Compound; Symmetry; Case; Method; V/N [Å³ per atom]
La-Ga compound La3Ga2; #139; +3% (001) biaxial strain; r²SCAN+SOC; 29